Computed values

Crystal	Space group	Theory	Result
RbMnF4·H2O	C2/c	r²SCAN+U	V_zz(Rb) 3.49 ×10²¹ V/m²; asymmetry parameter of the electric field gradient at Rb 0.69; size of the Rb NMR quadrupolar coupling C_Q 11.3 MHz; highest Rb NQR frequency 6.08 MHz; V_zz(O) -13.2 ×10²¹ V/m²; asymmetry parameter of the electric field gradient at O 0.76
Sr2Ag3Ga2	Cmcm	r2SCAN	V_zz(Ga) 4.65 ×10²¹ V/m²; asymmetry parameter of the electric field gradient at Ga 0.90; size of the Ga NMR quadrupolar coupling C_Q 19.2 MHz; highest Ga NQR frequency 10.8 MHz